DFT results

GdRu3B2 (P6/mmm) was studied in r2SCAN meta-GGA, where its field gradient Vzz (Gd) equals 26.9 ×10²¹ V/m², its field gradient's asymmetry (Gd) equals 0.00, its quadrupole coupling size (Gd) equals 827 MHz, its highest NQR line (Gd) equals 413 MHz, its field gradient Vzz (Ru) equals 6.38 ×10²¹ V/m² and its field gradient's asymmetry (Ru) equals 0.97.
potassium thioantimonite (P2_13) was studied in r2SCAN+rVV10, where its energy of formation equals -1.17 eV per atom.
Within r2SCAN meta-GGA, LaPd6Bi (P4/mmm) is found to have an energy of formation of -0.51 eV per atom.
Within r2SCAN+U, AcMn3Ga4O12 (Im-3) is found to have a quadrupole coupling size (Ga) of 1.82 MHz, a highest NQR line (Ga) of 0.909 MHz, a field gradient Vzz (Ac) of 0.00 ×10²¹ V/m², a field gradient Vzz (O) of -7.07 ×10²¹ V/m², a field gradient's asymmetry (O) of 0.22 and a quadrupole coupling size (O) of 4.37 MHz.
Mn6Ga5 (C2/m) was studied in r2SCAN meta-GGA, where its net moment equals 0.56 μB per atom.
Within r2SCAN meta-GGA, WSi2 deposited on Si(001), with segregated Hf is found to have an interface energy of 1.47 J/m².
Within r2SCAN meta-GGA, Ca16Al24Cr3SbO64 (I-4) is found to have a net moment of 0.01 μB per atom.
Within r2SCAN+U, Ca3MnO4 (Pmmm) is found to have a bulk modulus of 126 GPa.